PBEsol predicts that C15 Co2Y has a volume of the conventional unit cell (24 atoms) of 349.3 Å³.
HSE06 gives delafossite CuScO2 (R-3m) a conventional cell volume (hexagonal axes, Z = 3) of 153.4 Å³.